Crystal, Space group, System, Method, Remark, Result
C15H14AuCl2NS2, C2/c, -, r²SCAN+rVV10, -, quadrupole coupling size (S) 32.3 MHz; highest NQR line (S) 16.8 MHz; field gradient Vzz (Cl) 24.1 ×10²¹ V/m²; field gradient's asymmetry (Cl) 0.11; quadrupole coupling size (Cl) 47.7 MHz; highest NQR line (Cl) 23.9 MHz
K2CuIrH6, P-3m1, "(11-20) surface plane, d_slab = 5.6 Å", DFT-HSE06, -, calculated band gap 2.75 eV
Mg2GaCrN4, Pmn2_1, -, DFT-r2SCAN, -, hole mass (along c) 2.1 m_e; hole mass (along b) 8.1 m_e; hole mass (along a) 8.7 m_e
C10H13NO5, P-1, -, r²SCAN+rVV10, -, electron mass (at 25° from a) 4.1 m_e; electron mass (at 24° from [01−1]) 6.3 m_e; electron mass (at 7° from [1−1−1]) 14 m_e
Ac2CuSnO6, C2/m, -, r²SCAN shifted to the HSE06 gap, -, refractive index at long wavelengths 2.02; electronic permittivity 4.07; refractive index at 589 nm 2.06; birefringence at long wavelengths 0.078; birefringence at 589 nm 0.090; Abbe number 33
β-Mo2N(001)/orthorhombic OsAs2(101) junction, -, -, r²SCAN+rVV10, this method failed a lab check: work of separation, work of separation 2.96 J/m²
Bi4MnSe7, Cm, -, r²SCAN+rVV10, -, "electrons per atom (filled shells, Bi 6s) 2.0; band centre from the valence band top (filled shells, Bi 6s) -10.56 eV; electrons per atom (filled shells, Bi 6p) 2.3; electrons per atom (filled shells, Mn 3d) 5.3; band centre from the valence band top (filled shells, Mn 3d) -2.99 eV; electrons per atom (filled shells, Se 4p) 4.6"
WFe3, Cmcm, -, DFT-r2SCAN, -, density of states within about 0.4 eV of the Fermi level 0.631 states/eV per atom; spin polarisation near the Fermi level 27.87 %; largest spin moment on one atom 2.764 μB
YHg2Al2, I4/mmm, -, DFT (LDA), -, density of states within about 0.2 eV of the Fermi level 0.260 states/eV per atom
TaCo6Ga5, Cmmm, -, DFT-r2SCAN, -, mean Bader charge (Ta) 1.15 e; mean Bader charge (Co) -0.40 e; mean Bader charge (Ga) 0.25 e
melt-quenched amorphous Ge0.16Te0.38Se0.28S0.18, -, -, r²SCAN with HSE06's shift, "a learned potential made the glass; this method failed a lab check: Tauc gap, between like materials", calculated Tauc gap 0.983 eV
MgBeHg2Te4, I-42m, -, DFT-r2SCAN, doubtful, static dielectric constant 14.7